First-principles data

ZnHgSSe (#156) / PBE+D3(BJ) / unit-cell volume: 99.53 Å³ / number of formula units Z: 1
CoAsTe (#31) / LDA / unit-cell volume: 106.1 Å³ / number of formula units Z: 2 / volume per atom: 17.68 Å³
Ba6BiAl(BO3)6 (#148) / r2SCAN+rVV10 / unit-cell volume (hexagonal axes, 96 atoms): 1308 Å³ / volume per atom: 13.62 Å³
Ni3Pt (I4/mmm) / EAM (force field) / unit-cell volume: 91.77 Å³ / number of atoms in the cell: 8